Simulation summary

HSE06 hybrid DFT run on Na3InI2Cl4 in P-1, +3% biaxial strain in the (001) plane finished: minimum optical phonon frequency ω_min at the Γ point (imaginary modes negative) = -38.19 1/cm
DFT (PBEsol) run on Nb5Au in P4/mmm finished: minimum optical phonon frequency ω_min at the Γ point (imaginary modes negative) = 62.52 1/cm
PET-MAD-S 1.6 (machine-learned potential) run on Cd2Mg3S2Te3 in R3m, -1% biaxial strain in the (0001) plane finished: minimum optical phonon frequency ω_min at the Γ point (imaginary modes negative) = 24.79 1/cm
HSE06 hybrid DFT run on Cu2PbGeCl6 in R-3 finished: minimum optical phonon frequency ω_min at the Γ point (imaginary modes negative) = -45.14 1/cm
DFT (PBEsol) run on Ag3CeBi2 in P-3m1 finished: minimum optical phonon frequency ω_min at the Γ point (imaginary modes negative) = 51.42 1/cm
PET-OMAD-S (machine-learned potential) run on α-SrSiO3 in C2/c, -1.6% biaxial strain in the (100) plane finished: minimum optical phonon frequency ω_min at the Γ point (imaginary modes negative) = 84.89 1/cm
DFT (PBEsol) run on SrAg2Ga in R-3m, +1.6% uniaxial strain along [1-100], other dimensions held finished: minimum optical phonon frequency ω_min at the Γ point (imaginary modes negative) = 45.15 1/cm
HSE06 hybrid DFT run on Cu3S2 in R32, on the lattice of Pd3S2 finished: minimum optical phonon frequency ω_min at the Γ point (imaginary modes negative) = 79.56 1/cm
DFT-LDA run on AlGeTe3 in P-31m finished: minimum optical phonon frequency ω_min at the Γ point (imaginary modes negative) = 51.77 1/cm
vdW-DF-C09 run on Ca2La2Ir in P4/mmm finished: minimum optical phonon frequency ω_min at the Γ point (imaginary modes negative) = 60.15 1/cm
PET-OMat-S (machine-learned potential) run on TaNbAgNi in P4mm finished: minimum optical phonon frequency ω_min at the Γ point (imaginary modes negative) = 102.0 1/cm
DFT (PBEsol) run on Ag2CaSrCl6 in R3 finished: minimum optical phonon frequency ω_min at the Γ point (imaginary modes negative) = 46.97 1/cm, mean high-frequency relative permittivity = 3.495, zero-frequency electronic refractive index (directional average) = 1.869, ne − no = 0.006